Calculated properties

Crystal & Space group & Functional & Result \\
\hline
Fe2Co & Cmcm & r2SCAN meta-GGA & energy above hull 0.0 meV/atom; cohesive energy 4.85 eV/atom; states at Fermi level 0.35 per eV per atom; unenhanced Sommerfeld coefficient 2.46 mJ/(mol K²); density 8.22 g/cm³ \\
F$_{6}$GeNi & R$\bar{3}$, #148 & r2SCAN+U, quasi-harmonic to first order, at constant pressure, with the electrons' part, if any & heat capacity at constant pressure at 300 K by r2SCAN+U 161.6 J/(mol K) \\
scheelite-type CrO$_{4}$Sr & - & r2SCAN meta-GGA & isochoric heat capacity (50 K) 25.2 J/(mol K); isochoric heat capacity (100 K) 57.6 J/(mol K); isochoric heat capacity (200 K) 92.4 J/(mol K); isochoric heat capacity (298 K) 110.4 J/(mol K); isochoric heat capacity (600 K) 135.0 J/(mol K); isochoric heat capacity (1000 K) 144.0 J/(mol K) \\
CrNpOS$_{2}$ & C2/m, #12 & r2SCAN meta-GGA & energy above hull 0.0 meV/atom; cohesive energy 5.45 eV/atom; states at Fermi level 0.03 per eV per atom; unenhanced Sommerfeld coefficient 0.35 mJ/(mol K²); density 7.40 g/cm³; formation energy with spin-orbit coupling -2.099 eV/atom \\